Simulation summary

Formula, Space group, Theory, Result
BaSrMgSn, No. 216, DFT-r2SCAN, "unscreened Drude plasma energy 2.10 eV; lowest volume plasmon energy E_p 9.97 eV; solar energy absorption of an opaque layer 44 %; fraction of daylight transmitted by a 10-nm-thick film 22 %; mean ε2 over 800–2500 nm (interband only, no Drude term) 23"
ScAg8In2, C2/m, DFT-r2SCAN, unscreened Drude plasma energy 4.60 eV; smallest eigenvalue of the unscreened plasma frequency tensor 3.96 eV; lowest volume plasmon energy E_p 9.10 eV; plasmonic figure of merit −ε′/ε″ at 633 nm 0.64; solar energy absorption of an opaque layer 28 %; fraction of daylight transmitted by a 10-nm-thick film 20 %
NaSn₂Sb₂, No. 166, r2SCAN+rVV10, unscreened Drude plasma energy 2.99 eV; smallest eigenvalue of the unscreened plasma frequency tensor 2.45 eV; lowest volume plasmon energy E_p 13.66 eV; solar energy absorption of an opaque layer 54 %; fraction of daylight transmitted by a 10-nm-thick film 23 %; width of the photon-energy range with hyperbolic dispersion 0.00 eV
Ac₂RhSi₃, No. 69, DFT-r2SCAN, unscreened Drude plasma energy 2.00 eV; smallest eigenvalue of the unscreened plasma frequency tensor 1.73 eV; lowest volume plasmon energy E_p 13.56 eV; solar energy absorption of an opaque layer 52 %; fraction of daylight transmitted by a 10-nm-thick film 24 %; width of the photon-energy range with hyperbolic dispersion 0.00 eV
Ni₂IrSi, No. 123, DFT-r2SCAN, unscreened Drude plasma energy 3.33 eV; lowest volume plasmon energy E_p 20.13 eV; plasmonic figure of merit −ε′/ε″ at 633 nm 0.05; solar energy absorption of an opaque layer 37 %; fraction of daylight transmitted by a 10-nm-thick film 15 %; width of the photon-energy range with hyperbolic dispersion 0.00 eV
Mg₆Cu₂Zn, No. 71, DFT-r2SCAN, unscreened Drude plasma energy 5.49 eV; smallest eigenvalue of the unscreened plasma frequency tensor 4.90 eV; lowest volume plasmon energy E_p 10.98 eV; plasmonic figure of merit −ε′/ε″ at 633 nm 1.9; solar energy absorption of an opaque layer 16 %; fraction of daylight transmitted by a 10-nm-thick film 22 %
NiPdZn₂, No. 225, DFT-r2SCAN, "unscreened Drude plasma energy 6.61 eV; lowest volume plasmon energy E_p 13.45 eV; plasmonic figure of merit −ε′/ε″ at 633 nm 0.17; solar energy absorption of an opaque layer 34 %; fraction of daylight transmitted by a 10-nm-thick film 28 %; mean ε2 over 800–2500 nm (interband only, no Drude term) 20"
Sr₂PtGaN, No. 11, DFT-r2SCAN, unscreened Drude plasma energy 2.93 eV; smallest eigenvalue of the unscreened plasma frequency tensor 1.79 eV; lowest volume plasmon energy E_p 10.80 eV; solar energy absorption of an opaque layer 55 %; fraction of daylight transmitted by a 10-nm-thick film 66 %; width of the photon-energy range with hyperbolic dispersion 0.54 eV
Sc₅ZnGa₄, No. 123, DFT-r2SCAN, unscreened Drude plasma energy 3.28 eV; smallest eigenvalue of the unscreened plasma frequency tensor 2.42 eV; lowest volume plasmon energy E_p 14.17 eV; plasmonic figure of merit −ε′/ε″ at 633 nm 0.05; solar energy absorption of an opaque layer 43 %; fraction of daylight transmitted by a 10-nm-thick film 19 %
Ag₂InTeSe₄, No. 119, DFT-r2SCAN, unscreened Drude plasma energy 4.53 eV; smallest eigenvalue of the unscreened plasma frequency tensor 1.45 eV; lowest volume plasmon energy E_p 15.66 eV; solar energy absorption of an opaque layer 41 %; width of the photon-energy range with hyperbolic dispersion 0.34 eV
Y₄Te₂SeS, No. 10, r2SCAN+rVV10, unscreened Drude plasma energy 2.52 eV; smallest eigenvalue of the unscreened plasma frequency tensor 1.48 eV; lowest volume plasmon energy E_p 16.52 eV; plasmonic figure of merit −ε′/ε″ at 633 nm 0.20; solar energy absorption of an opaque layer 49 %; fraction of daylight transmitted by a 10-nm-thick film 47 %
MgIrAl₅, No. 123, DFT-r2SCAN, unscreened Drude plasma energy 4.89 eV; smallest eigenvalue of the unscreened plasma frequency tensor 4.81 eV; lowest volume plasmon energy E_p 16.71 eV; plasmonic figure of merit −ε′/ε″ at 633 nm 0.21; solar energy absorption of an opaque layer 34 %; fraction of daylight transmitted by a 10-nm-thick film 13 %
SrMgRh, No. 139, DFT-r2SCAN, unscreened Drude plasma energy 3.41 eV; smallest eigenvalue of the unscreened plasma frequency tensor 2.75 eV; lowest volume plasmon energy E_p 6.54 eV; plasmonic figure of merit −ε′/ε″ at 633 nm 0.36; solar energy absorption of an opaque layer 42 %; fraction of daylight transmitted by a 10-nm-thick film 39 %
La₂Ag₆Zn, No. 164, DFT-r2SCAN, unscreened Drude plasma energy 4.27 eV; smallest eigenvalue of the unscreened plasma frequency tensor 4.11 eV; lowest volume plasmon energy E_p 9.90 eV; plasmonic figure of merit −ε′/ε″ at 633 nm 1.1; solar energy absorption of an opaque layer 33 %; fraction of daylight transmitted by a 10-nm-thick film 38 %
Hf₆RhZn₅, No. 71, DFT-r2SCAN, unscreened Drude plasma energy 2.29 eV; smallest eigenvalue of the unscreened plasma frequency tensor 2.18 eV; lowest volume plasmon energy E_p 15.29 eV; solar energy absorption of an opaque layer 43 %; fraction of daylight transmitted by a 10-nm-thick film 21 %; width of the photon-energy range with hyperbolic dispersion 0.00 eV
HfRhAl, No. 189, DFT-r2SCAN, unscreened Drude plasma energy 3.46 eV; smallest eigenvalue of the unscreened plasma frequency tensor 2.55 eV; lowest volume plasmon energy E_p 17.65 eV; solar energy absorption of an opaque layer 46 %; fraction of daylight transmitted by a 10-nm-thick film 19 %; width of the photon-energy range with hyperbolic dispersion 0.00 eV
BaCaCuGe₃, No. 69, DFT-r2SCAN, unscreened Drude plasma energy 1.57 eV; smallest eigenvalue of the unscreened plasma frequency tensor 1.02 eV; lowest volume plasmon energy E_p 12.05 eV; solar energy absorption of an opaque layer 56 %; fraction of daylight transmitted by a 10-nm-thick film 26 %; width of the photon-energy range with hyperbolic dispersion 0.00 eV
Ca₃Ir₄Si₄, No. 217, DFT-r2SCAN, "unscreened Drude plasma energy 2.25 eV; lowest volume plasmon energy E_p 17.47 eV; plasmonic figure of merit −ε′/ε″ at 633 nm 0.09; solar energy absorption of an opaque layer 51 %; fraction of daylight transmitted by a 10-nm-thick film 45 %; mean ε2 over 800–2500 nm (interband only, no Drude term) 33"
MgZn2-type KPb₂, -, DFT-r2SCAN, unscreened Drude plasma energy 4.31 eV; smallest eigenvalue of the unscreened plasma frequency tensor 4.03 eV; lowest volume plasmon energy E_p 10.42 eV; plasmonic figure of merit −ε′/ε″ at 633 nm 0.82; solar energy absorption of an opaque layer 32 %; fraction of daylight transmitted by a 10-nm-thick film 34 %
YNiCu, No. 51, DFT-r2SCAN, "unscreened Drude plasma energy 4.08 eV; smallest eigenvalue of the unscreened plasma frequency tensor 3.52 eV; plasmonic figure of merit −ε′/ε″ at 633 nm 0.26; solar energy absorption of an opaque layer 38 %; fraction of daylight transmitted by a 10-nm-thick film 24 %; mean ε2 over 800–2500 nm (interband only, no Drude term) 38"
Sr₃Ga₄, No. 63, DFT-r2SCAN, unscreened Drude plasma energy 2.84 eV; smallest eigenvalue of the unscreened plasma frequency tensor 1.61 eV; lowest volume plasmon energy E_p 11.31 eV; plasmonic figure of merit −ε′/ε″ at 633 nm 0.28; solar energy absorption of an opaque layer 40 %; fraction of daylight transmitted by a 10-nm-thick film 29 %
Sc₂Ru₅B₄, No. 55, DFT-r2SCAN, unscreened Drude plasma energy 2.18 eV; smallest eigenvalue of the unscreened plasma frequency tensor 1.37 eV; lowest volume plasmon energy E_p 23.12 eV; solar energy absorption of an opaque layer 50 %; fraction of daylight transmitted by a 10-nm-thick film 18 %; width of the photon-energy range with hyperbolic dispersion 0.04 eV
Mg₃Hf₂Zr₂, No. 65, DFT-r2SCAN, unscreened Drude plasma energy 3.52 eV; smallest eigenvalue of the unscreened plasma frequency tensor 2.25 eV; lowest volume plasmon energy E_p 13.39 eV; plasmonic figure of merit −ε′/ε″ at 633 nm 0.37; solar energy absorption of an opaque layer 34 %; fraction of daylight transmitted by a 10-nm-thick film 16 %
CaLa₂MgRu, No. 123, DFT-r2SCAN, unscreened Drude plasma energy 2.91 eV; smallest eigenvalue of the unscreened plasma frequency tensor 2.61 eV; lowest volume plasmon energy E_p 11.16 eV; plasmonic figure of merit −ε′/ε″ at 633 nm 0.53; solar energy absorption of an opaque layer 40 %; fraction of daylight transmitted by a 10-nm-thick film 37 %